Calculated properties

Crystal	Symmetry	System	Functional	Remark	Result
monoclinic Ba2VOF6	Cc, no. 9	-	r²SCAN+U	without LO-TO splitting	highest optical phonon frequency at Γ 993 cm^-1
orthorhombic Dy2ZnS4	Pnma, no. 62	V_S center, site 8d at 0.17 0.52 0.25, in the growth that favours it most	r²SCAN with HSE06 band edges	further charges may be stable	charge-state +2 formation energy (EF at the VB maximum) -1.82 eV; charge-state +1 formation energy (EF at the VB maximum) 0.31 eV; charge-state 0 formation energy (EF at the VB maximum) 2.16 eV
cubic Sc2O3	-	nearest-neighbor F_O–Mg_Sc pair	DFT-HSE06	-	metastable (0/-1) thermodynamic transition level above the valence band edge 5.61 eV; metastable (0/-1) thermodynamic transition level below the conduction band edge 0.09 eV
orthorhombic Sr6Ag5Zn	Cmmm, no. 65	-	DFT-r2SCAN	-	T_vis of a 10 nm film 46 %; bandwidth of hyperbolic dispersion 0.00 eV; mean interband ε″ (800–2500 nm) 7.2
Si_Ga at the Pt(001)/GaAs(001) interface	-	1.56×10¹⁴ per cm²	DFT-r2SCAN	a lone dopant may differ; an idealized interface; this method failed its lab check on Si and Ge	dopant-induced shift of the electron Schottky barrier -0.06 eV
tetragonal Mn2PtPdNi2	P4/mmm, no. 123	at 4 GPa	MS1	-	average DOS within approximately ±0.2 eV of the Fermi level 0.520 states/eV per atom; degree of spin polarisation around EF -32.53 %; largest local spin magnetic moment μ_spin 3.871 μ_B
Sn4As3Se	C2/m	-	r²SCAN+rVV10	-	Sn 5s orbital occupancy per atom 1.6; band center ε_5s − EF of occupied Sn states -6.66 eV; Sn 5p orbital occupancy per atom 2.0; As 4s orbital occupancy per atom 1.7; band center ε_4s − EF of occupied As states -10.95 eV; As 4p orbital occupancy per atom 3.6
hexagonal CaIn2P2	P63/mmc, no. 194	at 300 K	DFT-r2SCAN	-	phononic part of the thermal conductivity 6.0 W/m-K; isotopically pure κph 6.1 W/m-K; lattice contribution to the thermal conductivity with 100 nm grains 3.3 W/m-K; thermal diffusivity of the lattice 3.9 mm²/s; heat capacity at constant volume (Cv) 1.55 MJ/(m³ K); Cv-weighted anharmonic phonon linewidth as % of frequency 1.5
hexagonal Ti4C2GeSn	P-6m2, no. 187	In_Sn center, 1 in 4	optB86b-vdW	doubtful: it includes the strain energy of another functional's geometry	ΔE_sub 0.13 eV
amorphous Si46H35N19 (density 1.956 g/cm³)	-	-	r²SCAN+rVV10	a learned potential made the glass	average Born effective charge of H -0.50 e; average Born effective charge of N -2.73 e; average Born effective charge of Si 1.51 e
Sb2S3(100) [Pnma]/CaMoO4(001) [I41/a] junction	-	-	r²SCAN+rVV10	-	work of separation 0.263 J/m^2; shortest film–substrate distance 2.76 Å; interface dipole potential -0.168 eV
rhombohedral ZnPtO3	R-3, no. 148	hole transport	r²SCAN + spin-orbit coupling	-	maximum power factor per unit relaxation time (PF/τ) at room temperature 26 ×10¹⁰ W/(m K² s); maximum power factor per unit relaxation time (PF/τ) at 600 K 35 ×10¹⁰ W/(m K² s); maximum power factor per unit relaxation time (PF/τ) at 900 K 34 ×10¹⁰ W/(m K² s)